First-principles data

At the PBEsol+DMFT level, Sc4IrCoPt2 (R-3m) (on the lattice of Sc4IrCoNi2) shows a Sommerfeld coefficient γ of 17.552 mJ/(mol K²).

At the PBEsol+DMFT level, LuNi4Au (F-43m) (constrained to the HfNi4Au lattice) shows a Sommerfeld coefficient γ of 22.734 mJ/(mol K²).